PdSi9 (I-4m2) by DFT (r2SCAN) => total magnetic moment 0.00 μB/formula unit
Cd1 Co1 O6 Sn2 (R3) by rev-vdW-DF2 (remark: another spin order may be lower) => total magnetic moment 3.01 μB/formula unit
TiNiCo2 (P4/mmm) by PBEsol+SOC => total magnetic moment 1.64 μB/formula unit
In2 P1 Sb1 (I-42d) by HSE06+D3 => total magnetic moment 0.00 μB/formula unit
Co1 Ni6 Ti1 (P4/mmm) by BEEF-vdW (remark: another spin order may be lower) => total magnetic moment 3.54 μB/formula unit
Ti3Mn2H2 (I4/mmm) by DFT (r2SCAN) => total magnetic moment 1.86 μB/formula unit
Fe1 Pd4 Zr1 (F-43m) by DFT (r2SCAN) (remark: another spin order may be lower) => total magnetic moment 3.27 μB/formula unit
β-AgVO3 (Cm) by r2SCAN+rVV10 => total magnetic moment 0.00 μB/formula unit
tetradymite-type Bi2TeSe2 (R-3m) by DFT (PBE) => total magnetic moment 0.00 μB/formula unit
UAgSi (P63/mmc) by PBEsol+SOC (remark: another spin order may be lower) => total magnetic moment 1.91 μB/formula unit
Li5AuN2 (P-3m1) by DFT (PBEsol) => total magnetic moment 0.00 μB/formula unit
Mg5 Mn2 O8 (Immm) by hybrid DFT (HSE06) (remark: the magnetic order is undecided) => total magnetic moment 0.00 μB/formula unit
I6 Mg2 V1 (P-31m) by DFT (LDA) (remark: other calculations of this phase find no net moment) => total magnetic moment 3.00 μB/formula unit
BeSn(BO3)2 (R-3) by hybrid DFT (HSE06) => total magnetic moment 0.00 μB/formula unit
Co1 Fe1 Ni3 Pt2 (P2/m) by hybrid DFT (HSE06) (remark: another spin order may be lower) => total magnetic moment 8.38 μB/formula unit
N3 Sb12 Sn1 Zr20 (P-31m) by DFT (r2SCAN) => total magnetic moment 0.00 μB/formula unit
Ca2CrOsO6 (P21/c) by r2SCAN+U => total magnetic moment 0.00 μB/formula unit
Fe2As (diiron arsenide) (P4/nmm) by PBE+U => total magnetic moment 0.31 μB/formula unit
Ca1 Ni2 Si1 (Pnma) by DFT (r2SCAN) => total magnetic moment 0.00 μB/formula unit
B2 La1 N3 (P-62m) by DFT (r2SCAN) => total magnetic moment 0.00 μB/formula unit
F6 Hf1 Mn1 (R-3) by PBEsol+SOC (remark: other calculations of this phase find no net moment) => total magnetic moment 5.00 μB/formula unit
Mg5TeS4 (I4/mmm) by DFT (r2SCAN) => total magnetic moment 0.00 μB/formula unit
stage-1 EuC6 by DFT (r2SCAN) => total magnetic moment 0.00 μB/formula unit
Ba3CoNb2O9 (barium cobalt niobate) (P-3m1) by AM05 (remark: other calculations of this phase find no net moment) => total magnetic moment 3.0 μB/formula unit